A missing sulfur atom in cesium dysprosium sulfide (CsDyS4) (P4/nbm) was studied in HSE06 (remark: further charges may be stable; 4f levels left out), where its transition level above valence band (0/-2) equals 1.67 eV and its transition level below conduction band (0/-2) equals 0.32 eV. Within r²SCAN+rVV10, K2ZrI4Cl2 (C2/m) is found to have an electron effective mass of 1.40 m_e. intermetallic Sr6Zn2In (Immm) was studied in r2SCAN, where its nearest neighbours (Zn–Zn) equals 2.55 Å, its nearest neighbours (Sr–Zn) equals 3.30 Å and its nearest neighbours (Sr–In) equals 3.55 Å. Within PBEsol, intermetallic Ba2Mg (I4/mmm) (on the lattice of Ba2Al) is found to have a lowest optical phonon at the zone centre (negative if imaginary) of 67.99 cm⁻¹, a resistivity from phonons at 300 K (in the basal plane) of 63.96 μΩ cm, a resistivity from phonons at 300 K (along c) of 145.9 μΩ cm, an electron-phonon coupling constant λ of 0.796 and an electrons' mean free path at 300 K of 2.235 nm. Y2Ru2Sn (Immm) was studied in r2SCAN, where its field gradient Vzz (Sn) equals 17.1 ×10²¹ V/m² and its field gradient's asymmetry (Sn) equals 0.82. Within SevenNet-l3i5 (machine-learned potential), intermetallic MnNi6Cd (P4/mmm) is found to have an elastic constant C44 of 92.67 GPa, a Poisson's ratio (Hill average) of 0.338, a longitudinal speed of sound in a polycrystal of 4.969 km/s, a transverse speed of sound in a polycrystal of 2.456 km/s and an elastic Debye temperature of 359.5 K. Within r²SCAN+rVV10, MnPt(001) [P4/mmm] on top of PbTiO3(100) [P4mm] (remark: this method failed a lab check: work of separation) is found to have a work of separation of 2.26 J/m². In vacancy in YIn3S6 (P21/m) (site 2e at 0.6 0.25 0.17) was studied in HSE06 (remark: further charges may be stable), where its transition level above valence band (+1/-3) equals 1.06 eV and its transition level below conduction band (+1/-3) equals 0.91 eV. An oxygen-on-nitrogen substitution in Mg2AsN3 (Cmc2_1) (site 8b at 0.15 0.19 0.41, in equilibrium with the phases into which the crystal would decompose) was studied in r²SCAN with HSE06 band edges, where its formation energy with Fermi level in mid gap equals 1.38 eV. Within r2SCAN, Ca2Sc2Si2O (I4/mmm) is found to have a plasma frequency of 1.32 eV, a rms Fermi velocity of 3.78 ×10⁵ m/s, a resistivity times mean free path of 117 ×10⁻¹⁶ Ω m², a lowest plasma frequency of 1.09 eV, a highest plasma frequency of 1.43 eV and a resistivity times mean free path along best axis of 102 ×10⁻¹⁶ Ω m². Within r²SCAN with HSE06 band edges, C on O's site in 2H-BaNiO3 (P63/mmc) (in the growth that favours it most) is found to have a formation energy with Fermi level in mid gap of 5.12 eV. Within r2SCAN, the Mössbauer signal from 193Ir nuclei in scandium rhodium iridium boride (ScRhIr2B) (P4/mmm) is found to have an isomer shift against Ir metal (Ir) of -0.18 mm/s. SiGe(100) with an AuGa overlayer was studied in r²SCAN with HSE06 band edges (remark: this method failed its lab check), where its electron barrier equals 0.82 eV and its hole barrier equals 0.22 eV. intermetallic DyScZn2Ga2 (P3m1) was studied in PBEsol, where its volume equals 18.1 Å³/atom. Within r2SCAN, intermetallic Ca3Pd2Ga4 (C2/m) is found to have a plasma frequency of 3.31 eV, a rms Fermi velocity of 4.38 ×10⁵ m/s, a resistivity times mean free path of 20.9 ×10⁻¹⁶ Ω m², a lowest plasma frequency of 2.67 eV, a highest plasma frequency of 4.00 eV and a resistivity times mean free path along best axis of 15.1 ×10⁻¹⁶ Ω m². Within r²SCAN+rVV10, Pb4Po3I2 (C2/m) is found to have a band centre from the valence band top (filled shells, I 5p) of -2.59 eV. Within r²SCANh, CeS (Fm-3m) (remark: in its own antiferromagnetic order) is found to have a magnetic moment of 0.00 μB/atom. EuRuGa (P4/nmm) was studied in r2SCAN, where its colour CIELAB (L*) equals 74, its colour CIELAB (a*) equals 0.00, its colour CIELAB (b*) equals 0.00 and its colour CIELAB (C*) equals 0.00. orthoferrite TmFeO3(0 0 1) (top layer O, then 2 O and Tm, from the bulk band edges) was studied in HSE06 (remark: 4f levels left out), where its surface ionization energy equals 6.13 eV. Within HSE06, Mn2FeCoC4 (I-4) (-1.2% uniaxial strain along [001]) (remark: doubtful) is found to have an energy relative to the unstrained cell of 0.479 meV/atom and a uniaxial stress, positive in tension of -1.286 GPa. Within r2SCAN, intermetallic CaIrZnGa (Cmc2_1) is found to have an elastic constant (C44) of 31.8 GPa, an elastic constant (C55) of 37.9 GPa and an elastic constant (C66) of 25.6 GPa. Within r²SCAN+U+rVV10, K2MnInCl6 (P-1) is found to have an energy above hull of 66 meV/atom and a density of 2.81 g/cm³. Within r²SCAN+rVV10, CaMg5(CO3)(PO4)3(OH) (P-1) is found to have an elastic constant (C24) of -3.0 GPa, an elastic constant (C25) of -8.6 GPa, an elastic constant (C26) of 5.9 GPa, an elastic constant (C34) of -15.0 GPa, an elastic constant (C35) of 2.1 GPa and an elastic constant (C36) of 6.4 GPa. iron cobalt germanide (FeCo3Ge) (Cmcm) was studied in PBEsol+DMFT at 600 K with a fixed double counting, where its magnetic ions' share of the states at the poorer edge of the gap by DMFT, taken as 0 if there is no gap or a wide band sets it equals 0.00 %. Within r2SCAN, thulium palladium silicide (TmPd2Si2) (I4/mmm) is found to have a density of states within about 0.2 eV of the Fermi level of 1.787 states/eV per atom, a spin polarisation near the Fermi level of -71.48 % and a largest spin moment on one atom of 1.560 μB. Within r2SCAN, Na10Be4Si4O17 (P-43m) is found to have an electron Frohlich coupling of 3.26, an electron polaron binding of 185 meV, an electron polaron mass of 0.97 m_e, a hole Frohlich coupling of 7.68 and a mean longitudinal polar phonon of 54 meV. Within r2SCAN, Zr10WSb5 (I422) is found to have a mean Bader basin volume (Zr) of 17.6 Å³, a mean Bader basin volume (W) of 26.3 Å³ and a mean Bader basin volume (Sb) of 30.1 Å³. K2VS2F (P-3m1) was studied in r2SCAN, where its magnetic moment equals 0.33 μB/atom. intermetallic MnCu4 (I4/m) was studied in r2SCAN, where its mean Bader basin volume (Mn) equals 11.1 Å³ and its mean Bader basin volume (Cu) equals 12.3 Å³. cesium thulium manganese bromide (CsTmMnBr6) (P312) was studied in r²SCAN+U+rVV10 shifted to the HSE06 gap (remark: 4f levels left out), where its onset of direct absorption at 1 per μm equals 5.16 eV, its calculated onset above band gap equals 0.22 eV, its onset of direct absorption at 10 per μm equals 5.71 eV, its direct absorption at 589 nm equals 0.00 per μm and its efficiency of an ideal solar cell 0.5 μm thick by direct absorption equals 0.0 %. Within r²SCAN+rVV10 shifted to the HSE06 gap, KICl4 (I4/mcm) is found to have a refractive index at 589 nm (across c) of 2.01 and a refractive index at 589 nm (along c) of 2.36. the GaSb/In0.5625Al0.4375As0.1875Sb0.8125 heterojunction on GaSb(001) was studied in HSE06+SOC, where its electron barrier from the first layer into the second equals 0.116 eV, its hole barrier from the first layer into the second equals 0.157 eV, its calculated first layer's gap equals 0.589 eV and its calculated second layer's gap equals 0.862 eV.